First-principles data

Crystal	Symmetry	Method	Result
La2Pd2Au3	C2/m, no. 12	r2SCAN	conventional cell volume 303.8 Å³; number of formula units Z 2
Y2InN	Cmcm, no. 63	r2SCAN	conventional cell volume 328.2 Å³; number of formula units Z 4
RuNi3Rh3Al	R3m, no. 160	SevenNet-0 (machine-learned potential)	conventional cell volume (hexagonal axes) 307.4 Å³; number of formula units Z 3; volume per atom 12.81 Å³
K2NiF4-type Sr2VO4	-	r2SCAN	conventional cell volume 182.9 Å³; number of atoms in the cell 14; volume per atom 13.06 Å³
Ti2Nb2C3	R-3m, no. 166	r2SCAN	conventional cell volume (hexagonal axes) 248.8 Å³; number of atoms in the cell 21
Ga2PAs	P-4m2, no. 115	MACE-MPA-0 (machine-learned potential)	conventional cell volume 177.8 Å³; number of atoms in the cell 8
Li2BC	R3m, no. 160	r2SCAN	conventional cell volume (hexagonal axes, 12 atoms) 119.8 Å³
CsSnPO4	Pnma, no. 62	r2SCAN	conventional cell volume 554.4 Å³; number of formula units Z 4